{"compound": "arsenic pentoxide (As2O5)", "space_group": "P4_12_12", "method": "r2SCAN", "Fröhlich coupling constant for electrons": 1.62, "Eb of the large electron polaron [meV]": 123.1, "electron large-polaron effective mass [m₀]": 0.538, "electronic dielectric constant used for the polaron calculation": 3.37}
{"compound": "CuInMg2Se4", "space_group": "I-42m", "method": "r²SCAN+rVV10", "Fröhlich coupling constant for electrons": 0.35, "Eb of the large electron polaron [meV]": 11.4, "electron large-polaron effective mass [m₀]": 0.161, "Fröhlich coupling constant for holes": 1.04, "hole Fröhlich polaron binding energy E_pol [meV]": 34.0, "static dielectric constant ε0 in the Fröhlich polaron model": 8.8}